Calculated properties

KPbNbTcO6 (F-43m) | DFT-HSE06 | total magnetic moment: 0.00 μB per formula unit